{"compound": "BaB2F8", "space_group": "C2/m, No. 12", "system": "electrons", "method": "r²SCAN+SOC", "Seebeck coefficient (1e+18 cm⁻³ doping, 600 K) [μV K⁻¹]": -600, "Seebeck coefficient (1e+19 cm⁻³ doping, 600 K) [μV K⁻¹]": -403, "Seebeck coefficient (1e+20 cm⁻³ doping, 600 K) [μV K⁻¹]": -216, "Seebeck coefficient (1e+21 cm⁻³ doping, 600 K) [μV K⁻¹]": -87}
{"compound": "Y3Ba2Si2O8F5", "space_group": "Pba2, No. 32", "system": "holes", "method": "HSE06+SOC", "remark": "The holes are so heavy that they may hop rather than move in bands, which the calculation assumes", "Seebeck coefficient (1e+18 cm⁻³ doping, 600 K) [μV K⁻¹]": 766, "Seebeck coefficient (1e+19 cm⁻³ doping, 600 K) [μV K⁻¹]": 568, "Seebeck coefficient (1e+20 cm⁻³ doping, 600 K) [μV K⁻¹]": 369, "Seebeck coefficient (1e+21 cm⁻³ doping, 600 K) [μV K⁻¹]": 165}
{"compound": "SnCdAg2Te3S", "space_group": "Cm, No. 8", "system": "electrons", "method": "r²SCAN+SOC", "remark": "The undoped crystal's own electrons and holes change the coefficient by 10 μV/K or more up to 10¹⁸ per cm³ at 600 K and up to 10¹⁹ at 900 K, and the second set's often at heavier doping and lower temperature too. Those values hang on the gap, and on giving electrons and holes the same relaxation time. r2SCAN usually makes a gap too narrow. HSE06 gives these bands a gap of 0.57 eV", "Seebeck coefficient (1e+18 cm⁻³ doping, 600 K) [μV K⁻¹]": -151, "Seebeck coefficient (1e+19 cm⁻³ doping, 600 K) [μV K⁻¹]": -157, "Seebeck coefficient (1e+20 cm⁻³ doping, 600 K) [μV K⁻¹]": -97}
{"compound": "CaSc2O4", "space_group": "Pnma", "system": "electrons", "method": "HSE06+SOC", "Seebeck coefficient (1e+18 cm⁻³ doping, 600 K) [μV K⁻¹]": -590, "Seebeck coefficient (1e+19 cm⁻³ doping, 600 K) [μV K⁻¹]": -392, "Seebeck coefficient (1e+20 cm⁻³ doping, 600 K) [μV K⁻¹]": -203, "Seebeck coefficient (1e+21 cm⁻³ doping, 600 K) [μV K⁻¹]": -60}
{"compound": "BiN2F5", "space_group": "Immm", "system": "electrons", "method": "r²SCAN+SOC", "Seebeck coefficient (1e+18 cm⁻³ doping, 600 K) [μV K⁻¹]": -662, "Seebeck coefficient (1e+19 cm⁻³ doping, 600 K) [μV K⁻¹]": -464, "Seebeck coefficient (1e+20 cm⁻³ doping, 600 K) [μV K⁻¹]": -270, "Seebeck coefficient (1e+21 cm⁻³ doping, 600 K) [μV K⁻¹]": -110}
{"compound": "Mo2ZrO8", "space_group": "P-3m1, No. 164", "system": "holes", "method": "HSE06+SOC", "Seebeck coefficient (1e+18 cm⁻³ doping, 600 K) [μV K⁻¹]": 843, "Seebeck coefficient (1e+19 cm⁻³ doping, 600 K) [μV K⁻¹]": 645, "Seebeck coefficient (1e+20 cm⁻³ doping, 600 K) [μV K⁻¹]": 446, "Seebeck coefficient (1e+21 cm⁻³ doping, 600 K) [μV K⁻¹]": 250}
{"compound": "AlLi5S4", "space_group": "P21/m, No. 11", "system": "holes", "method": "r²SCAN+SOC", "Seebeck coefficient (1e+18 cm⁻³ doping, 600 K) [μV K⁻¹]": 654, "Seebeck coefficient (1e+19 cm⁻³ doping, 600 K) [μV K⁻¹]": 456, "Seebeck coefficient (1e+20 cm⁻³ doping, 600 K) [μV K⁻¹]": 263, "Seebeck coefficient (1e+21 cm⁻³ doping, 600 K) [μV K⁻¹]": 116}
{"compound": "AlGeS", "space_group": "R-3m", "system": "electrons", "method": "r²SCAN+SOC", "remark": "The undoped crystal's own electrons and holes change the coefficient by 10 μV/K or more up to 10¹⁸ per cm³ at 600 K and up to 10¹⁹ at 900 K, and the second set's often at heavier doping and lower temperature too. Those values hang on the gap, and on giving electrons and holes the same relaxation time. r2SCAN usually makes a gap too narrow. HSE06 gives these bands a gap of 0.78 eV", "Seebeck coefficient (1e+18 cm⁻³ doping, 600 K) [μV K⁻¹]": -328, "Seebeck coefficient (1e+19 cm⁻³ doping, 600 K) [μV K⁻¹]": -443, "Seebeck coefficient (1e+20 cm⁻³ doping, 600 K) [μV K⁻¹]": -255, "Seebeck coefficient (1e+21 cm⁻³ doping, 600 K) [μV K⁻¹]": -98}
{"compound": "Ba6Ge2NF", "space_group": "P21/c, No. 14", "system": "electrons", "method": "HSE06+SOC", "Seebeck coefficient (1e+18 cm⁻³ doping, 600 K) [μV K⁻¹]": -522, "Seebeck coefficient (1e+19 cm⁻³ doping, 600 K) [μV K⁻¹]": -330, "Seebeck coefficient (1e+20 cm⁻³ doping, 600 K) [μV K⁻¹]": -161, "Seebeck coefficient (1e+21 cm⁻³ doping, 600 K) [μV K⁻¹]": -71}
{"compound": "VNaO2F2", "space_group": "P21, No. 4", "system": "electrons", "method": "HSE06+SOC", "Seebeck coefficient (1e+18 cm⁻³ doping, 600 K) [μV K⁻¹]": -810, "Seebeck coefficient (1e+19 cm⁻³ doping, 600 K) [μV K⁻¹]": -612, "Seebeck coefficient (1e+20 cm⁻³ doping, 600 K) [μV K⁻¹]": -413, "Seebeck coefficient (1e+21 cm⁻³ doping, 600 K) [μV K⁻¹]": -212}
{"compound": "Ti4La2O11", "space_group": "C2/c, No. 15", "system": "electrons", "method": "HSE06+SOC", "remark": "The electrons are so heavy that they may hop rather than move in bands, which the calculation assumes", "Seebeck coefficient (1e+18 cm⁻³ doping, 600 K) [μV K⁻¹]": -771, "Seebeck coefficient (1e+19 cm⁻³ doping, 600 K) [μV K⁻¹]": -573, "Seebeck coefficient (1e+20 cm⁻³ doping, 600 K) [μV K⁻¹]": -374, "Seebeck coefficient (1e+21 cm⁻³ doping, 600 K) [μV K⁻¹]": -172}
{"compound": "Cu2SmLiP2", "space_group": "P-3m1, No. 164", "system": "holes", "method": "r²SCAN+SOC", "remark": "The undoped crystal's own electrons and holes change the coefficient by 10 μV/K or more up to 10²¹ per cm³ at 300 K, up to 10²¹ at 600 K and up to 10²¹ at 900 K, and the second set's often at heavier doping and lower temperature too. Those values, of which some even have their sign reversed, hang on the overlap, and on giving electrons and holes the same relaxation time. r2SCAN can close a real gap. In the DFT code and without spin-orbit coupling, HSE06 gives these bands no gap", "Seebeck coefficient (1e+18 cm⁻³ doping, 600 K) [μV K⁻¹]": -6, "Seebeck coefficient (1e+19 cm⁻³ doping, 600 K) [μV K⁻¹]": -6, "Seebeck coefficient (1e+20 cm⁻³ doping, 600 K) [μV K⁻¹]": -3, "Seebeck coefficient (1e+21 cm⁻³ doping, 600 K) [μV K⁻¹]": 24}
{"compound": "SnZn2GeP4", "space_group": "I-4, No. 82", "system": "electrons", "method": "HSE06+SOC", "Seebeck coefficient (1e+18 cm⁻³ doping, 600 K) [μV K⁻¹]": -601, "Seebeck coefficient (1e+19 cm⁻³ doping, 600 K) [μV K⁻¹]": -407, "Seebeck coefficient (1e+20 cm⁻³ doping, 600 K) [μV K⁻¹]": -236, "Seebeck coefficient (1e+21 cm⁻³ doping, 600 K) [μV K⁻¹]": -111}
{"compound": "Mg2GaPN4", "space_group": "Pmn21", "system": "holes", "method": "r²SCAN+SOC", "Seebeck coefficient (1e+18 cm⁻³ doping, 600 K) [μV K⁻¹]": 732, "Seebeck coefficient (1e+19 cm⁻³ doping, 600 K) [μV K⁻¹]": 534, "Seebeck coefficient (1e+20 cm⁻³ doping, 600 K) [μV K⁻¹]": 336, "Seebeck coefficient (1e+21 cm⁻³ doping, 600 K) [μV K⁻¹]": 143}
{"compound": "LaNbO4", "space_group": "I41/a", "system": "holes", "method": "r²SCAN+SOC", "Seebeck coefficient (1e+18 cm⁻³ doping, 600 K) [μV K⁻¹]": 832, "Seebeck coefficient (1e+19 cm⁻³ doping, 600 K) [μV K⁻¹]": 634, "Seebeck coefficient (1e+20 cm⁻³ doping, 600 K) [μV K⁻¹]": 436, "Seebeck coefficient (1e+21 cm⁻³ doping, 600 K) [μV K⁻¹]": 237}
{"compound": "3R-MoSeS", "space_group": "R3m", "system": "electrons", "method": "r²SCAN+SOC", "remark": "The undoped crystal's own electrons and holes change the coefficient by 10 μV/K or more up to 10¹⁸ per cm³ at 900 K, and the second set's often at heavier doping and lower temperature too. Those values hang on the gap, and on giving electrons and holes the same relaxation time. r2SCAN usually makes a gap too narrow. HSE06 gives these bands a gap of 1.34 eV", "Seebeck coefficient (1e+18 cm⁻³ doping, 600 K) [μV K⁻¹]": -728, "Seebeck coefficient (1e+19 cm⁻³ doping, 600 K) [μV K⁻¹]": -530, "Seebeck coefficient (1e+20 cm⁻³ doping, 600 K) [μV K⁻¹]": -335, "Seebeck coefficient (1e+21 cm⁻³ doping, 600 K) [μV K⁻¹]": -156}
{"compound": "monoclinic LaS2", "system": "electrons", "method": "HSE06+SOC", "Seebeck coefficient (1e+18 cm⁻³ doping, 600 K) [μV K⁻¹]": -466, "Seebeck coefficient (1e+19 cm⁻³ doping, 600 K) [μV K⁻¹]": -271, "Seebeck coefficient (1e+20 cm⁻³ doping, 600 K) [μV K⁻¹]": -104}
{"compound": "SnSr2S4", "space_group": "Ama2, No. 40", "system": "electrons", "method": "r²SCAN+SOC", "Seebeck coefficient (1e+18 cm⁻³ doping, 600 K) [μV K⁻¹]": -535, "Seebeck coefficient (1e+19 cm⁻³ doping, 600 K) [μV K⁻¹]": -340, "Seebeck coefficient (1e+20 cm⁻³ doping, 600 K) [μV K⁻¹]": -168, "Seebeck coefficient (1e+21 cm⁻³ doping, 600 K) [μV K⁻¹]": -70}
{"compound": "ZnCuAgSiTe4", "space_group": "I-4, No. 82", "system": "holes", "method": "r²SCAN+SOC", "remark": "The undoped crystal's own electrons and holes change the coefficient by 10 μV/K or more up to 10¹⁹ per cm³ at 600 K and up to 10¹⁹ at 900 K, and the second set's often at heavier doping and lower temperature too. Those values, of which some even have their sign reversed, hang on the gap, and on giving electrons and holes the same relaxation time. r2SCAN usually makes a gap too narrow. HSE06 gives these bands a gap of 0.79 eV", "Seebeck coefficient (1e+18 cm⁻³ doping, 600 K) [μV K⁻¹]": 73, "Seebeck coefficient (1e+19 cm⁻³ doping, 600 K) [μV K⁻¹]": 321, "Seebeck coefficient (1e+20 cm⁻³ doping, 600 K) [μV K⁻¹]": 176, "Seebeck coefficient (1e+21 cm⁻³ doping, 600 K) [μV K⁻¹]": 78}
{"compound": "WMgSr2O6", "space_group": "I4/m, No. 87", "system": "holes", "method": "r²SCAN+SOC", "Seebeck coefficient (1e+18 cm⁻³ doping, 600 K) [μV K⁻¹]": 813, "Seebeck coefficient (1e+19 cm⁻³ doping, 600 K) [μV K⁻¹]": 615, "Seebeck coefficient (1e+20 cm⁻³ doping, 600 K) [μV K⁻¹]": 417, "Seebeck coefficient (1e+21 cm⁻³ doping, 600 K) [μV K⁻¹]": 221}
{"compound": "Ag3SeO4F", "space_group": "P-43m, No. 215", "system": "electrons", "method": "r²SCAN+SOC", "remark": "The undoped crystal's own electrons and holes change the coefficient by 10 μV/K or more up to 10¹⁸ per cm³ at 600 K and up to 10¹⁹ at 900 K, and the second set's often at heavier doping and lower temperature too. Those values hang on the gap, and on giving electrons and holes the same relaxation time. r2SCAN usually makes a gap too narrow. HSE06 gives these bands a gap of 1.97 eV", "Seebeck coefficient (1e+18 cm⁻³ doping, 600 K) [μV K⁻¹]": -434, "Seebeck coefficient (1e+19 cm⁻³ doping, 600 K) [μV K⁻¹]": -253, "Seebeck coefficient (1e+20 cm⁻³ doping, 600 K) [μV K⁻¹]": -93}
{"compound": "HfBaN2", "space_group": "P4/nmm, No. 129", "system": "electrons", "method": "HSE06+SOC", "Seebeck coefficient (1e+18 cm⁻³ doping, 600 K) [μV K⁻¹]": -522, "Seebeck coefficient (1e+19 cm⁻³ doping, 600 K) [μV K⁻¹]": -324, "Seebeck coefficient (1e+20 cm⁻³ doping, 600 K) [μV K⁻¹]": -136, "Seebeck coefficient (1e+21 cm⁻³ doping, 600 K) [μV K⁻¹]": -57}
{"compound": "RuSbS", "space_group": "P21/c", "system": "electrons", "method": "r²SCAN+SOC", "remark": "The undoped crystal's own electrons and holes change the coefficient by 10 μV/K or more up to 10¹⁹ per cm³ at 900 K, and the second set's often at heavier doping and lower temperature too. Those values hang on the gap, and on giving electrons and holes the same relaxation time. r2SCAN usually makes a gap too narrow. HSE06 gives these bands a gap of 1.49 eV", "Seebeck coefficient (1e+18 cm⁻³ doping, 600 K) [μV K⁻¹]": -746, "Seebeck coefficient (1e+19 cm⁻³ doping, 600 K) [μV K⁻¹]": -549, "Seebeck coefficient (1e+20 cm⁻³ doping, 600 K) [μV K⁻¹]": -356, "Seebeck coefficient (1e+21 cm⁻³ doping, 600 K) [μV K⁻¹]": -188}
{"compound": "Cd3O2Cl2", "space_group": "P21/c, No. 14", "system": "holes", "method": "HSE06+SOC", "Seebeck coefficient (1e+18 cm⁻³ doping, 600 K) [μV K⁻¹]": 730, "Seebeck coefficient (1e+19 cm⁻³ doping, 600 K) [μV K⁻¹]": 532, "Seebeck coefficient (1e+20 cm⁻³ doping, 600 K) [μV K⁻¹]": 336, "Seebeck coefficient (1e+21 cm⁻³ doping, 600 K) [μV K⁻¹]": 159}
{"compound": "Pt3Ge", "space_group": "I4/mcm, No. 140", "system": "electrons", "method": "r²SCAN+SOC", "remark": "The undoped crystal's own electrons and holes change the coefficient by 10 μV/K or more up to 10²⁰ per cm³ at 300 K, up to 10²¹ at 600 K and up to 10²¹ at 900 K, and the second set's often at heavier doping and lower temperature too. Those values, of which some even have their sign reversed, hang on the overlap, and on giving electrons and holes the same relaxation time. HSE06 gives these bands no gap", "Seebeck coefficient (1e+18 cm⁻³ doping, 600 K) [μV K⁻¹]": 31, "Seebeck coefficient (1e+19 cm⁻³ doping, 600 K) [μV K⁻¹]": 30, "Seebeck coefficient (1e+20 cm⁻³ doping, 600 K) [μV K⁻¹]": 22, "Seebeck coefficient (1e+21 cm⁻³ doping, 600 K) [μV K⁻¹]": -40}
{"compound": "SnGa2MgAs4", "space_group": "I-42m, No. 121", "system": "holes", "method": "r²SCAN+SOC", "remark": "The undoped crystal's own electrons and holes change the coefficient by 10 μV/K or more up to 10¹⁸ per cm³ at 900 K, and the second set's often at heavier doping and lower temperature too. Those values hang on the gap, and on giving electrons and holes the same relaxation time. r2SCAN usually makes a gap too narrow. HSE06 gives these bands a gap of 1.10 eV", "Seebeck coefficient (1e+18 cm⁻³ doping, 600 K) [μV K⁻¹]": 578, "Seebeck coefficient (1e+19 cm⁻³ doping, 600 K) [μV K⁻¹]": 382, "Seebeck coefficient (1e+20 cm⁻³ doping, 600 K) [μV K⁻¹]": 203, "Seebeck coefficient (1e+21 cm⁻³ doping, 600 K) [μV K⁻¹]": 85}
{"compound": "Sr3Ga3Ge2NbO14", "space_group": "P321, No. 150", "system": "holes", "method": "HSE06+SOC", "Seebeck coefficient (1e+18 cm⁻³ doping, 600 K) [μV K⁻¹]": 793, "Seebeck coefficient (1e+19 cm⁻³ doping, 600 K) [μV K⁻¹]": 595, "Seebeck coefficient (1e+20 cm⁻³ doping, 600 K) [μV K⁻¹]": 396, "Seebeck coefficient (1e+21 cm⁻³ doping, 600 K) [μV K⁻¹]": 198}
{"compound": "ordered Cd0.8Zn0.2Se", "space_group": "R3m, No. 160", "system": "electrons", "method": "r²SCAN+SOC", "Seebeck coefficient (1e+18 cm⁻³ doping, 600 K) [μV K⁻¹]": -299, "Seebeck coefficient (1e+19 cm⁻³ doping, 600 K) [μV K⁻¹]": -129}
{"compound": "V3InO9", "space_group": "C2/c, No. 15", "system": "electrons", "method": "r²SCAN+SOC", "Seebeck coefficient (1e+18 cm⁻³ doping, 600 K) [μV K⁻¹]": -733, "Seebeck coefficient (1e+19 cm⁻³ doping, 600 K) [μV K⁻¹]": -535, "Seebeck coefficient (1e+20 cm⁻³ doping, 600 K) [μV K⁻¹]": -337, "Seebeck coefficient (1e+21 cm⁻³ doping, 600 K) [μV K⁻¹]": -139}
{"compound": "SnS2O6", "space_group": "P21/c, No. 14", "system": "electrons", "method": "r²SCAN+SOC", "Seebeck coefficient (1e+18 cm⁻³ doping, 600 K) [μV K⁻¹]": -637, "Seebeck coefficient (1e+19 cm⁻³ doping, 600 K) [μV K⁻¹]": -439, "Seebeck coefficient (1e+20 cm⁻³ doping, 600 K) [μV K⁻¹]": -247, "Seebeck coefficient (1e+21 cm⁻³ doping, 600 K) [μV K⁻¹]": -88}
{"compound": "Sr3Li4Si2N6", "space_group": "C2/m, No. 12", "system": "holes", "method": "HSE06+SOC", "Seebeck coefficient (1e+18 cm⁻³ doping, 600 K) [μV K⁻¹]": 654, "Seebeck coefficient (1e+19 cm⁻³ doping, 600 K) [μV K⁻¹]": 456, "Seebeck coefficient (1e+20 cm⁻³ doping, 600 K) [μV K⁻¹]": 260, "Seebeck coefficient (1e+21 cm⁻³ doping, 600 K) [μV K⁻¹]": 88}
{"compound": "ordered Mg0.75Zn0.25O", "space_group": "R-3m, No. 166", "system": "holes", "method": "r²SCAN+SOC", "Seebeck coefficient (1e+18 cm⁻³ doping, 600 K) [μV K⁻¹]": 781, "Seebeck coefficient (1e+19 cm⁻³ doping, 600 K) [μV K⁻¹]": 582, "Seebeck coefficient (1e+20 cm⁻³ doping, 600 K) [μV K⁻¹]": 385, "Seebeck coefficient (1e+21 cm⁻³ doping, 600 K) [μV K⁻¹]": 195}